First-principles data

Q: What does r²SCAN+U give for CaNiF4 in C2/c?
A: The Ni–F nearest-neighbor distance is 1.89 Å and the Ca–F nearest-neighbor distance is 2.24 Å.

Q: What does r²SCAN+rVV10 give for NaYSnCl6 in P-31c?
A: The Y–Cl nearest-neighbor distance is 2.64 Å, the Na–Cl nearest-neighbor distance is 2.75 Å and the Sn–Cl nearest-neighbor distance is 2.84 Å.

Task: estimate the r²SCAN+rVV10 result for Na2HgIn2I6 in P-1.
Answer: Hg–In nearest-neighbor distance 2.68 Å, In–I nearest-neighbor distance 2.81 Å and Na–I nearest-neighbor distance 3.17 Å

Task: estimate the DFT-r2SCAN result for Fr4Pb3F10 in I4/mmm.
Answer: Pb–F nearest-neighbor distance 2.39 Å and Fr–F nearest-neighbor distance 2.97 Å

Task: estimate the r²SCAN+rVV10 result for La3Te2S in C2/m.
Answer: La–S nearest-neighbor distance 2.95 Å and La–Te nearest-neighbor distance 3.13 Å

Task: estimate the DFT-r2SCAN result for Hf3ZrPt4 in Pm.
Answer: Hf–Pt nearest-neighbor distance 2.74 Å and Zr–Pt nearest-neighbor distance 2.74 Å

Task: estimate the r²SCAN+rVV10 result for Sr5Si2P6 in Pbam.
Answer: Si–P nearest-neighbor distance 2.24 Å and Sr–P nearest-neighbor distance 2.96 Å

Q: What does DFT-r2SCAN give for Ca3Zn7Ga4 in C2/m?
A: The Zn–Ga nearest-neighbor distance is 2.54 Å, the nearest-neighbour Zn–Zn distance is 2.60 Å, the Ca–Ga nearest-neighbor distance is 3.03 Å and the Ca–Zn nearest-neighbor distance is 3.05 Å.

Task: estimate the DFT-r2SCAN result for Sr2CdIrO6 in P21/c.
Answer: Ir–O nearest-neighbor distance 1.93 Å, Cd–O nearest-neighbor distance 2.25 Å and Sr–O nearest-neighbor distance 2.49 Å

Task: estimate the DFT-r2SCAN result for ThCd3 in P63/mmc.
Answer: nearest-neighbour Cd–Cd distance 3.07 Å and Th–Cd nearest-neighbor distance 3.24 Å

Task: estimate the r²SCAN+U result for ScUO4 in P21/c.
Answer: Sc–O nearest-neighbor distance 2.08 Å and U–O nearest-neighbor distance 2.10 Å

Task: estimate the DFT-r2SCAN result for Ca2TmTaO6 in P21/c.
Answer: Ta–O nearest-neighbor distance 1.99 Å, Tm–O nearest-neighbor distance 2.19 Å and Ca–O nearest-neighbor distance 2.32 Å